DFT results

When rhombohedral bismuth ferrite in R3c is calculated with r2SCAN, with HSE06's ε∞, the piezoelectric voltage coefficient g_33 along the direction of its maximum is 133.7 mV m/N, the largest squared coupling factor of the longitudinal thickness mode is 37.3 %, the k²_max (thickness-shear mode) is 65.4 % and the highest thin-film figure of merit for energy harvesting (e31,f²/ε) is 65.5 GPa.